Computed values

At the r²SCAN+rVV10 level, BiSe2 (C2/m) shows a layer ionisation energy of 5.62 eV, a layer electron affinity of 4.15 eV, a layer thickness between outermost nuclei of 3.35 Å, a layer spacing in the crystal of 5.17 Å and a shortest contact between layers of 3.28 Å.